| crystal | space group | theory | result |
|---|---|---|---|
| BaPt3Al2 | P6/mmm | r2SCAN | magnitude of the Al quadrupole coupling constant 7.96 MHz; maximum aluminum nuclear quadrupole resonance (NQR) frequency 2.39 MHz |
| KAlSnS4 | I-4 | r2SCAN+rVV10 | magnitude of the Al quadrupole coupling constant 11.3 MHz; maximum aluminum nuclear quadrupole resonance (NQR) frequency 3.38 MHz; Sn-site V_zz 1.25 ×10²¹ V/m²; asymmetry parameter η of the Sn EFG tensor 0.00; S-site V_zz 12.8 ×10²¹ V/m²; asymmetry parameter η of the S EFG tensor 0.65 |
| LaMg2Pd2Ga2 | R-3m | r2SCAN | magnitude of the Mg quadrupole coupling constant 0.503 MHz; maximum magnesium nuclear quadrupole resonance (NQR) frequency 0.151 MHz; Pd-site V_zz 9.90 ×10²¹ V/m²; asymmetry parameter η of the Pd EFG tensor 0.00; magnitude of the Pd quadrupole coupling constant 158 MHz; maximum palladium nuclear quadrupole resonance (NQR) frequency 47.4 MHz |
| Hf4AuGeN2 | P-6m2 | r2SCAN | magnitude of the N quadrupole coupling constant 0.248 MHz; maximum nitrogen nuclear quadrupole resonance (NQR) frequency 0.186 MHz |
| Rb3K3PuBr8 | R-3m | r2SCAN+U | magnitude of the K quadrupole coupling constant 0.862 MHz; maximum potassium nuclear quadrupole resonance (NQR) frequency 0.450 MHz |
| KCrUO6 | P21/c | r2SCAN+U | magnitude of the Cr quadrupole coupling constant 37.9 MHz; maximum chromium nuclear quadrupole resonance (NQR) frequency 19.0 MHz |
| Sc6BiAs2Te3 | C2/m | r2SCAN | magnitude of the As quadrupole coupling constant 10.8 MHz; maximum arsenic nuclear quadrupole resonance (NQR) frequency 5.40 MHz |
| LaMgNi2Ge2 | P-3m1 | r2SCAN | magnitude of the Mg quadrupole coupling constant 5.08 MHz; maximum magnesium nuclear quadrupole resonance (NQR) frequency 1.52 MHz; Ni-site V_zz 1.68 ×10²¹ V/m²; asymmetry parameter η of the Ni EFG tensor 0.00; magnitude of the Ni quadrupole coupling constant 6.57 MHz; maximum nickel nuclear quadrupole resonance (NQR) frequency 3.28 MHz |
| SrGaAl | P4/nmm | r2SCAN | magnitude of the Ga quadrupole coupling constant 0.954 MHz; maximum gallium nuclear quadrupole resonance (NQR) frequency 0.477 MHz; Al-site V_zz -1.63 ×10²¹ V/m²; asymmetry parameter η of the Al EFG tensor 0.00; magnitude of the Al quadrupole coupling constant 5.78 MHz; maximum aluminum nuclear quadrupole resonance (NQR) frequency 1.73 MHz |
| BaCu(SeO3)2 | P21/c | r2SCAN+U | magnitude of the Cu quadrupole coupling constant 79.5 MHz; maximum copper nuclear quadrupole resonance (NQR) frequency 39.8 MHz |
| CsK2MnCl8 | P2/m | r2SCAN+U+rVV10 | magnitude of the K quadrupole coupling constant 1.91 MHz; maximum potassium nuclear quadrupole resonance (NQR) frequency 0.967 MHz; Mn-site V_zz 0.28 ×10²¹ V/m²; asymmetry parameter η of the Mn EFG tensor 0.37; magnitude of the Mn quadrupole coupling constant 2.23 MHz; maximum manganese nuclear quadrupole resonance (NQR) frequency 0.651 MHz |
| Mg2MnSbO6 | P1 | r2SCAN+U | magnitude of the Sb quadrupole coupling constant 138 MHz; maximum antimony nuclear quadrupole resonance (NQR) frequency 41.3 MHz |
| Pd2Cu2Au3 | C2/m | r2SCAN | magnitude of the Cu quadrupole coupling constant 5.53 MHz; maximum copper nuclear quadrupole resonance (NQR) frequency 2.84 MHz |
| La2MnPd4Ge3 | P-4m2 | r2SCAN | magnitude of the Mn quadrupole coupling constant 29.3 MHz; maximum manganese nuclear quadrupole resonance (NQR) frequency 8.78 MHz |
| Li2RaMnV2O8 | P-3 | r2SCAN+U | magnitude of the V quadrupole coupling constant 2.23 MHz; maximum vanadium nuclear quadrupole resonance (NQR) frequency 0.477 MHz |
| Rb2NpI2Br4 | I4/mmm | r2SCAN+U | magnitude of the I quadrupole coupling constant 203 MHz; maximum iodine nuclear quadrupole resonance (NQR) frequency 61.0 MHz; Br-site V_zz 7.20 ×10²¹ V/m²; asymmetry parameter η of the Br EFG tensor 0.25; magnitude of the Br quadrupole coupling constant 53.8 MHz; maximum bromine nuclear quadrupole resonance (NQR) frequency 27.2 MHz |
| C12H7N3OS | Cc | r2SCAN+rVV10 | magnitude of the S quadrupole coupling constant 37.7 MHz; maximum sulfur nuclear quadrupole resonance (NQR) frequency 20.8 MHz |
| V4MnAl | C2/m | r2SCAN | magnitude of the Al quadrupole coupling constant 1.82 MHz; maximum aluminum nuclear quadrupole resonance (NQR) frequency 0.539 MHz |
| BaCuF6 | R-3m | r2SCAN | magnitude of the Cu quadrupole coupling constant 1.33 MHz; maximum copper nuclear quadrupole resonance (NQR) frequency 0.665 MHz; F-site V_zz 20.5 ×10²¹ V/m²; asymmetry parameter η of the F EFG tensor 0.14 |
| Cu2HgGeTeS3 | Cm | r2SCAN | magnitude of the Ge quadrupole coupling constant 7.22 MHz; maximum germanium nuclear quadrupole resonance (NQR) frequency 1.20 MHz; Te-site V_zz 42.0 ×10²¹ V/m²; asymmetry parameter η of the Te EFG tensor 0.94 |
| VNiAs2 | Pnma | r2SCAN | magnitude of the Ni quadrupole coupling constant 9.92 MHz; maximum nickel nuclear quadrupole resonance (NQR) frequency 5.09 MHz |
| Pd2AuBi2 | P4/mbm | r2SCAN | magnitude of the Bi quadrupole coupling constant 271 MHz; maximum bismuth nuclear quadrupole resonance (NQR) frequency 44.4 MHz |
| Mn3GeBr8 | R-3m | r2SCAN+U+rVV10 | magnitude of the Ge quadrupole coupling constant 3.41 MHz; maximum germanium nuclear quadrupole resonance (NQR) frequency 0.568 MHz |
| Rb4BeAs2 | R-3m | r2SCAN+rVV10 | magnitude of the As quadrupole coupling constant 30.2 MHz; maximum arsenic nuclear quadrupole resonance (NQR) frequency 15.1 MHz |